r2SCAN gives LaCo<sub>6</sub>Zn<sub>6</sub> (Immm, no. 71) a magnetization of 0.54 T and a spin polarization at the Fermi level of -8 %. r2SCAN gives Co<sub>5</sub>NiGa<sub>6</sub> (Cmmm, no. 65) a magnetization of 0.001 T and a spin polarization at the Fermi level of 3 %. r2SCAN+rVV10 gives La6IrSb2 (P-62m) a magnetization of 0.075 T and a spin polarization at the Fermi level of -31 %. r2SCAN+rVV10 predicts that LiPu<sub>2</sub>Cl<sub>6</sub> (P2<sub>1</sub>/c, no. 14) has a magnetization of 0.62 T and a spin polarization at the Fermi level of 100 %. r2SCAN gives ZnRh3O6 (Cmmm) a magnetization of 0.029 T and a spin polarization at the Fermi level of -51 %. r2SCAN predicts that TiMnSn (P63/mmc) has a magnetization of 0.45 T and a spin polarization at the Fermi level of -23 %. r2SCAN+rVV10 predicts that Eu(OH)Br·2H<sub>2</sub>O (P4/nmm, no. 129) has a magnetization of 0.76 T. r2SCAN+U+rVV10 gives HgCoF2 (R-3m) a magnetization of 0.50 T and a spin polarization at the Fermi level of -27 %. r2SCAN predicts that CrPd5Cu2 (Pbam) has a magnetization of 0.34 T and a spin polarization at the Fermi level of 50 %. r2SCAN predicts that Fe<sub>3</sub>Rh<sub>3</sub>Si<sub>2</sub> (R3m, no. 160) has a magnetization of 1.24 T and a spin polarization at the Fermi level of -35 %. r2SCAN gives Fe<sub>7</sub>Al<sub>3</sub> (C2/m, no. 12) a magnetization of 1.62 T and a spin polarization at the Fermi level of -11 %. r2SCAN gives YSc2Mg5 (I4/mmm) a magnetization of 0.040 T and a spin polarization at the Fermi level of 29 %. r2SCAN+rVV10 predicts that Sc<sub>12</sub>Ir<sub>3</sub>Br<sub>16</sub> (P-1, no. 2) has a magnetization of 0.014 T and a spin polarization at the Fermi level of -97 %. r2SCAN+U predicts that BaMgMnF<sub>7</sub> (P2<sub>1</sub>/c, no. 14) has a magnetization of 0.36 T. r2SCAN gives Ba<sub>2</sub>ZnRuO<sub>6</sub> (Fm-3m, no. 225) a magnetization of 0.18 T and a spin polarization at the Fermi level of 100 %. r2SCAN predicts that Fe<sub>13</sub>Ga<sub>9</sub> (C2/m, no. 12) has a magnetization of 1.33 T and a spin polarization at the Fermi level of -21 %.